When the O self-interstitial in Ra2B5O9I [Pnn2] is calculated with r2SCAN with HSE06 band edges (remark: further charges may be stable), the trap level Et − Ev (0/-2) is 2.55 eV and the trap depth Ec − Et (0/-2) is 2.80 eV.
We ran HSE06 on ZnNiVO(PO4)2 [Pnma] and found that its computed smallest direct gap is 3.63 eV.